{"compound": "Y4MgSe5", "space_group": "I4/m", "method": "DFT-r2SCAN", "ε′(633 nm)": -4.3, "ε2 at 633 nm": 3.5}
{"compound": "TiNbP", "space_group": "Pnma", "method": "DFT-r2SCAN", "ε′(633 nm)": 1.3, "ε2 at 633 nm": 23}
{"compound": "La2MgAg3Al4", "space_group": "P-4m2", "method": "DFT-r2SCAN", "ε′(633 nm)": -2.4, "ε2 at 633 nm": 18}
{"compound": "Zr2AgC", "space_group": "Cmcm", "method": "DFT-r2SCAN", "ε′(633 nm)": -1.8, "ε2 at 633 nm": 18}
{"compound": "NiPtGe2", "space_group": "Pmn21", "method": "DFT-r2SCAN", "ε′(633 nm)": 3.2, "ε2 at 633 nm": 23}
{"compound": "Tm3Mg2Al2", "space_group": "Cmmm", "method": "DFT-r2SCAN", "ε′(633 nm)": -3.0, "ε2 at 633 nm": 17}
{"compound": "HoInTe2", "space_group": "R-3m", "method": "r2SCAN+rVV10", "ε′(633 nm)": 16, "ε2 at 633 nm": 2.4}
{"compound": "SrPdZn", "space_group": "P-6m2", "method": "DFT-r2SCAN", "ε′(633 nm)": -7.7, "ε2 at 633 nm": 13}
{"compound": "Mg2HfFeRh4", "space_group": "P4/mmm", "method": "DFT-r2SCAN", "ε′(633 nm)": 1.5, "ε2 at 633 nm": 22}
{"compound": "PtAgSn2", "space_group": "P-3m1", "method": "DFT-r2SCAN", "ε′(633 nm)": -16, "ε2 at 633 nm": 20}
{"compound": "Ca3Ag3AsP2", "space_group": "P-62m", "method": "DFT-r2SCAN", "ε′(633 nm)": 14, "ε2 at 633 nm": 5.5}
{"compound": "CaGdNi2P2", "space_group": "P63/mmc", "method": "DFT-r2SCAN", "ε′(633 nm)": 2.6, "ε2 at 633 nm": 12}